When BaCa3Au [Pm-3m] is calculated with DFT-r2SCAN, the net magnetization is 0.06 Bohr magnetons per atom.